First-principles data

formula & space group & functional & result \\
\hline
K3MnSc3Te8 & R-3m & r²SCAN+rVV10 & conventional cell volume (hexagonal axes, 45 atoms) 1483 Å³; volume per atom 32.95 Å³ \\
BaSrF2Cl2 & R-3m & PET-MAD-S 1.6 (machine-learned potential) & unit cell volume (hexagonal axes, 18 atoms) 460.4 Å³ \\
LiEr4Ge4 & Pnma & DFT-r2SCAN & unit cell volume (36 atoms) 780.1 Å³; volume per atom 21.67 Å³ \\
ZnFeC2O6 & R-3 & PET-OMat-S (machine-learned potential) & cell volume (hexagonal axes, Z = 3) 299.8 Å³ \\
V2W2O11 & P-1 & r²SCAN+D4 & unit-cell volume 202.9 Å³; number of formula units Z 1 \\
Li8WO6 & R-3 & MACE-MPA-0 (machine-learned potential) & unit cell volume (hexagonal axes) 410.0 Å³; number of atoms in the cell 45 \\
CaScO(BO3) & Pnma & DFT-r2SCAN & unit cell volume (28 atoms) 322.8 Å³; volume per atom 11.53 Å³ \\
YScZr6Cu4 & I4mm & DFT-r2SCAN & cell volume (24 atoms) 477.2 Å³ \\
wurtzite InSb & P63mc & RPBE & unit cell volume (Z = 2) 151.6 Å³; volume per atom 37.90 Å³ \\
YPt2Ge2 & I4/mmm & DFT-r2SCAN & unit cell volume 184.8 Å³; number of atoms in the cell 10 \\
Na3Cu2O4 & P2_1/c & DFT-r2SCAN & volume of the conventional unit cell 471.6 Å³; number of atoms in the cell 36; volume per atom 13.10 Å³ \\
CsCl-type TlBr & Pm-3m & PBE0 & unit cell volume 65.32 Å³; number of formula units Z 1 \\
BaCaMg2In2 & P-3m1 & DFT-r2SCAN & cell volume V 187.9 Å³; number of formula units Z 1; volume per atom 31.31 Å³ \\
hexagonal NiSe & P63/mmc & DFT (LDA) & unit cell volume 57.29 Å³; number of formula units Z 2 \\
HfTiCSi & R3m & DFT-PBEsol & volume of the unit cell (hexagonal axes) 168.3 Å³; number of atoms in the cell 12 \\
TiSiC2 & R3m & DFT-PBE & conventional cell volume (hexagonal axes) 142.1 Å³; number of atoms in the cell 12; volume per atom 11.84 Å³ \\